According to HSEsol, TlAs3O8 (P-3) has a total spin moment of 0.00 μB/formula unit. At the r2SCAN level, InY2La8 (C2/m) shows a total spin moment of 0.00 μB/formula unit.